First-principles data

crystal; space group; case; method; remark; result
NbWCo2; Fm-3m; -; r2SCAN meta-GGA; -; "maximum magnetic moment on an individual atom 1.76 μB; saturation magnetisation μ_0M_s 0.89 T; absolute value of the spin polarization at EF 50 %; energy gain of the FM state over the most stable alternative spin configuration 61 meV per magnetic atom"
Ba2INi; #11; in the unit cell of Sr2NiI; PBEsol+DMFT; -; "largest local d moment surviving at long times in the paramagnet 0.005 μB; max. instantaneous d moment 0.450 μB; mass enhancement factor 1.000"
BiCuO8W2; #2; native O interstitial, growth conditions most conducive to defect formation; r²SCAN with HSE06 band edges; further charges may be stable; "defect formation energy at the valence band maximum (q = -1) 2.22 eV; defect formation energy at the valence band maximum (q = -2) 2.85 eV"
cubic SrO(100) on top of B1 KF(100), coincidence cell 2; -; -; r²SCAN+rVV10; -; "ideal work of separation (W_sep) 0.265 J/m2; shortest distance across the interface 2.89 Å; interfacial dipole 0.866 eV"
Cl4CoK2; #11; -; r²SCAN+U+rVV10; -; "shortest Co–Cl bond length 2.26 Å; shortest K–Cl bond length 3.07 Å"
Li3HTeO5; P-1; -; r2SCAN meta-GGA; -; "modulus of rigidity 37 GPa; tensile modulus 92 GPa"
Ga2S4Zn; #164; (10-11) face; r2SCAN meta-GGA; -; surface formation energy 0.2 J/m2
C24H24N2O8; P-1; -; r²SCAN+rVV10; -; "C11 28.2 GPa; C12 6.1 GPa; C13 11.9 GPa; C22 16.3 GPa; C23 4.4 GPa; C33 25.4 GPa"
TaC2O6; P1; -; r²SCAN+rVV10; -; computed band gap 2.5 eV
CaMnRhSi2; #119; -; r²SCAN with spin–orbit coupling; -; "magnetocrystalline anisotropy constant 1.02 MJ/m³; E_MCA 0.53 meV per magnetic atom; μ₀H_K 6.7 T; magnetic hardness parameter 2.94; theoretical maximum energy product 30 kJ/m³; spin magnetization 0.39 T"
MnPdPtO6; P-31c; -; r2SCAN meta-GGA; -; "band-gap shift per unit pressure 15.7 meV/GPa; computed volume deformation potential of the band gap aV -3.41 eV; computed derivative of the smallest direct gap with respect to ln V -3.88 eV; logarithmic volume derivative of the magnetic moment 0.80; bulk modulus 217 GPa"
SrNiGe; Pnma; -; HSE06 hybrid DFT; -; computed band gap 0.0 eV